Calculated properties

r2SCAN run on Ni4La2Ge3P [P4mm, No. 99] finished: ρ = 7.51 g/cm^3, energy relative to competing phases = 16 meV atom⁻¹, cohesive energy Ec = 4.95 eV per atom, electronic density of states at the Fermi level N(EF) = 0.63 per eV per atom
r2SCAN run on Al2Os2LaB [P4/mmm, No. 123] finished: ρ = 9.59 g/cm^3, energy relative to competing phases = -31 meV atom⁻¹, electronic density of states at the Fermi level N(EF) = 0.306 per eV per atom
r2SCAN run on Sn4PdK4 [I-4, No. 82] finished: ρ = 3.16 g/cm^3, energy relative to competing phases = 66 meV atom⁻¹, cohesive energy Ec = 2.63 eV per atom
r2SCAN run on KH [Fm-3m, No. 225] finished: ρ = 1.47 g/cm^3, energy relative to competing phases = -90 meV atom⁻¹, cohesive energy Ec = 1.88 eV per atom; vs lab value: density 1.47 g/cm³ (B1), cohesive energy 1.91 eV per atom
r2SCAN run on SrCsF3 [Pnma, No. 62] finished: ρ = 4.30 g/cm^3, energy relative to competing phases = 15 meV atom⁻¹, cohesive energy Ec = 4.69 eV per atom
r²SCAN+rVV10 run on K4PdSe5 [Pmma] finished: ρ = 3.97 g/cm^3, energy relative to competing phases = 31 meV atom⁻¹, cohesive energy Ec = 3.14 eV per atom
r2SCAN run on TaHf2N4 [C2/m, No. 12] finished: ρ = 11.37 g/cm^3, energy relative to competing phases = 13 meV atom⁻¹, cohesive energy Ec = 7.36 eV per atom, electronic density of states at the Fermi level N(EF) = 0.15 per eV per atom
r2SCAN run on Rh2NbIn [Fm-3m] finished: ρ = 10.56 g/cm^3, energy relative to competing phases = 38 meV atom⁻¹, cohesive energy Ec = 5.37 eV per atom, electronic density of states at the Fermi level N(EF) = 0.92 per eV per atom
r²SCAN+rVV10 run on U2O3Cl4 [C2/m] finished: ρ = 5.49 g/cm^3, energy relative to competing phases = 46 meV atom⁻¹, cohesive energy Ec = 5.57 eV per atom
r2SCAN run on ThNCl [P4/nmm, No. 129] finished: ρ = 7.98 g/cm^3, energy relative to competing phases = -318 meV atom⁻¹, cohesive energy Ec = 6.45 eV per atom
r2SCAN run on Gd2Li2KAs3 [R-3m, No. 166] finished: ρ = 5.19 g/cm^3, energy relative to competing phases = 9 meV atom⁻¹, cohesive energy Ec = 3.81 eV per atom
r2SCAN run on LiCuTe [F-43m] finished: ρ = 5.48 g/cm^3, energy relative to competing phases = 77 meV atom⁻¹, cohesive energy Ec = 3.14 eV per atom
r2SCAN run on CaAgSb [Pnma] finished: ρ = 5.98 g/cm^3, energy relative to competing phases = 7 meV atom⁻¹, cohesive energy Ec = 3.30 eV per atom
r2SCAN run on CuNdO2 [R-3m, No. 166] finished: ρ = 5.78 g/cm^3, energy relative to competing phases = 38 meV atom⁻¹
r2SCAN run on spinel Fe2NiS4 finished: ρ = 4.75 g/cm^3, energy relative to competing phases = 62 meV atom⁻¹, cohesive energy Ec = 4.16 eV per atom, electronic density of states at the Fermi level N(EF) = 0.39 per eV per atom
r2SCAN run on TcO(SO4)·H2O [C2/m, No. 12] finished: ρ = 3.16 g/cm^3, cohesive energy Ec = 4.36 eV per atom
r²SCAN+U run on cubic WCaBa2O6 finished: ρ = 6.65 g/cm^3, energy relative to competing phases = -69 meV atom⁻¹
PBE run on BaTi2As2O [P4/mmm] finished: ρ = 5.48 g/cm^3, energy relative to competing phases = -20 meV atom⁻¹, cohesive energy Ec = 5.19 eV per atom, electronic density of states at the Fermi level N(EF) = 0.58 per eV per atom
r²SCAN+rVV10 run on PdK2Br6 [I4/m, No. 87] finished: ρ = 4.21 g/cm^3, cohesive energy Ec = 2.80 eV per atom
r²SCAN+D4 run on VHgO3 [P-1, No. 2] finished: ρ = 6.95 g/cm^3
r²SCAN+D4 run on NF8Br [Cm, No. 8] finished: ρ = 2.78 g/cm^3, energy relative to competing phases = 9 meV atom⁻¹
r2SCAN run on Ba3BeMn2O6 [C2] finished: ρ = 5.50 g/cm^3, energy relative to competing phases = 37 meV atom⁻¹, cohesive energy Ec = 5.33 eV per atom
r2SCAN run on KBeB2N3 [R-3c] finished: ρ = 1.97 g/cm^3, cohesive energy Ec = 5.68 eV per atom
r2SCAN run on W2ScB6 [P6/mmm, No. 191] finished: ρ = 9.89 g/cm^3, electronic density of states at the Fermi level N(EF) = 0.39 per eV per atom